DFT results

La₁₀Ga₃Bi₃ in P-62m, no. 189 | r2SCAN meta-GGA | plasma energy 1.54 eV | root mean square (RMS) electron velocity on the Fermi surface 1.90 ×10⁵ m/s | electrical resistivity times electron MFP 41.7 ×10⁻¹⁶ Ω m² | lowest free-carrier plasma energy 1.10 eV | max. plasma freq. 1.72 eV | figure of merit ρλ along the optimal transport axis 34.7 ×10⁻¹⁶ Ω m²
Ti₄Ru₃Al in Pmmm, no. 47 | r2SCAN meta-GGA | plasma energy 2.90 eV | root mean square (RMS) electron velocity on the Fermi surface 3.45 ×10⁵ m/s | electrical resistivity times electron MFP 22.0 ×10⁻¹⁶ Ω m² | lowest free-carrier plasma energy 2.35 eV | max. plasma freq. 3.24 eV | figure of merit ρλ along the optimal transport axis 18.1 ×10⁻¹⁶ Ω m²